DFT results

r2SCAN predicts that Zr$_2$C [P$\bar{3}$m1] has a hydrostatic bulk modulus of 118 GPa.

r2SCAN+U and HSE06 gives MgV$_4$O$_{10}$ [P$\bar{1}$] an electronic permittivity of 3.68, an ionic permittivity of 4.22, a refractive index of 1.92, a birefringence of 0.325, a reflectance below the gap of 0.099 and an electronic polarisability of 22.8 Å³ per formula unit.

r2SCAN predicts that ordered Ta$_{2.5}$Nb$_{0.5}$W$_2$ [P4/mmm] has a states at the Fermi level of 0.88 per eV per atom.

r2SCAN gives Na5GeAs3 [P21/c] an elastic constant (C11) of 54.9 GPa, an elastic constant (C12) of 17.2 GPa, an elastic constant (C13) of 23.5 GPa, an elastic constant (C22) of 44.2 GPa, an elastic constant (C23) of 18.6 GPa and an elastic constant (C33) of 48.7 GPa.